Simulation summary

r²SCAN+rVV10 run on Al1 H1 Se2 (#6) finished: Al-site Vzz = -2.02 ×10²¹ V/m², Al quadrupolar asymmetry parameter ηQ = 0.56, magnitude of the Al quadrupole coupling constant = 7.17 MHz, highest zero-field quadrupole resonance frequency of the Al nuclei = 2.04 MHz
r²SCAN run on Ag2 O4 S1 (#121) finished: O-site Vzz = 13.6 ×10²¹ V/m², O quadrupolar asymmetry parameter ηQ = 0.35, magnitude of the O quadrupole coupling constant = 8.44 MHz, highest zero-field quadrupole resonance frequency of the O nuclei = 2.48 MHz
r²SCAN+rVV10 run on Ba2 Pd1 Zn1 (#160) finished: Pd-site Vzz = 7.80 ×10²¹ V/m², Pd quadrupolar asymmetry parameter ηQ = 0.00, magnitude of the Pd quadrupole coupling constant = 125 MHz, highest zero-field quadrupole resonance frequency of the Pd nuclei = 37.4 MHz, Zn-site Vzz = 7.40 ×10²¹ V/m², Zn quadrupolar asymmetry parameter ηQ = 0.00
r²SCAN+U run on Ca2NbVO6 (P21/c) finished: Ca-site Vzz = -2.04 ×10²¹ V/m², Ca quadrupolar asymmetry parameter ηQ = 0.25, magnitude of the Ca quadrupole coupling constant = 2.02 MHz, highest zero-field quadrupole resonance frequency of the Ca nuclei = 0.429 MHz, Nb-site Vzz = -4.52 ×10²¹ V/m², Nb quadrupolar asymmetry parameter ηQ = 0.62